Computed values

Crystal	Symmetry	Method	Remark	Result
MgFePd6	I4mm	BEEF-vdW	another spin order may be lower	total magnetic moment 4.53 μB per formula unit
monoclinic NiMnF8	C2/m	r2SCAN+rVV10	the magnetic order is undecided	total magnetic moment 1.0 μB per formula unit
antiperovskite Y3InC	-	r²SCAN	-	magnetic moment 0.00 μB/formula unit
tetragonal Ta4Co4Si7	I4/mmm	r²SCAN	the magnetic order is undecided	net moment 0.00 μB/formula unit
Fe2TiO4	Imma	HSE	-	magnetic moment 0.00 μB per formula unit
monoclinic VI2Br	C2/m	r2SCAN+rVV10	the magnetic order is undecided	total magnetic moment per formula unit 2.0 μB
tetragonal La2FeVO6	P4/mmm	GGA-PBEsol	another spin order may be lower	net magnetic moment per f.u. 3.41 μB
Pt4BeGe2Si	P21	GGA-PBEsol	-	total spin moment 0.00 μB per formula unit
kiddcreekite (Cu6SnWS8)	-	r²SCAN	-	net moment 0.00 μB/formula unit
orthorhombic Sr4ZnO5	Pca2_1	r²SCAN	-	net moment 0.00 μB/formula unit
Cu2MnGaTe4	I-42m	HSE	-	net moment 4.0 μB/formula unit
Y2Si	C2/m	r²SCAN	-	net magnetic moment 0.00 μB per formula unit
tetragonal Na3Fe4Sb4	I4mm	r²SCAN	-	net moment per formula unit 0.00 μB
tetragonal Mg2Mn2SeTe3	P-4m2	GGA-PBEsol	not the ground state	net magnetic moment 10.0 μB/formula unit
rhombohedral AgCrSeTe	R3m	GGA-PBEsol	another spin order may be lower	magnetic moment 3.02 μB per formula unit
rhombohedral RhCuH2	R-3m	r²SCAN	-	total magnetic moment per formula unit 0.00 μB